First-principles data

r2SCAN meta-GGA gives SnCuLa<sub>3</sub>S<sub>7</sub> in P6<sub>3</sub> a constant-volume heat capacity at 50 K of 85 J/(mol K), a constant-volume heat capacity at 100 K of 176 J/(mol K), a constant-volume heat capacity at 200 K of 253 J/(mol K), a constant-volume heat capacity at 298 K of 276 J/(mol K), a constant-volume heat capacity at 600 K of 293 J/(mol K) and a constant-volume heat capacity at 1000 K of 298 J/(mol K).